Compound	Symmetry	Case	Functional	Remark	Result
AgCuAl2S4	No. 121	-	r2SCAN	-	electron mass (in the ab plane) 0.24 m_e; electron mass (along c) 0.33 m_e
CsLiCeS3	No. 11	-	r2SCAN+rVV10	-	band centre from the valence band top (filled shells, S 3p) -1.17 eV
LaAu3Zn9	No. 12	-	r2SCAN	-	nearest neighbours (Zn–Zn) 2.54 Å; nearest neighbours (Au–Zn) 2.64 Å; nearest neighbours (La–Zn) 3.25 Å
C13H9BrN2O2Se	No. 14	-	HSE06+D3	doubtful	hole mass (harmonic mean over directions) 4.452 m_e
AuSbO4	No. 15	-	r2SCAN	doubtful: two programs disagree under PBEsol	mean linear thermal expansion coefficient at 300 K 5.996 10⁻⁶/K
Cd2HgSSe2 (100)	No. 119	8.5 Å film	TASK	-	surface ionization energy 5.78 eV
AsP	C2/m	-	r2SCAN+rVV10	-	bulk over shear modulus 1.33; longitudinal sound speed 4.53 km/s; transverse sound speed 2.78 km/s; mean sound speed 3.07 km/s; Debye temperature 341 K; minimum lattice thermal conductivity 0.78 W/(m K)
VFe5Al2	No. 166	-	r2SCAN	doubtful: the cell isn't fully relaxed	energy of formation -0.14 eV/atom
samarium chromite	No. 62	-	revTPSS	in its own antiferromagnetic order; 4f moments left out	net moment 0.00 μB/atom
CoMnO4	No. 26	-	r2SCAN+U+rVV10 and HSE06	signs depend on the cell's orientation	piezoelectric stress coefficient (e15) 0.09 C/m²; piezoelectric stress coefficient (e24) 0.08 C/m²; piezoelectric stress coefficient (e31) 0.02 C/m²; piezoelectric stress coefficient (e32) 0.02 C/m²; piezoelectric stress coefficient (e33) -0.02 C/m²
TaNbN2	Pmm2	-	r2SCAN	without LO-TO splitting	top optical phonon 596 cm-1
VPd5P	P4/mmm	-	r2SCAN+SOC	-	spin magnetisation 0.25 T